Calculated properties

| Crystal | Symmetry | Functional | Hubbard-I f-to-conduction-band excitation energy [eV] |
|---|---|---|---|
| rhombohedral Tm2SiI2 | R-3m, No. 166 | DFT (PBEsol) | 5.3 |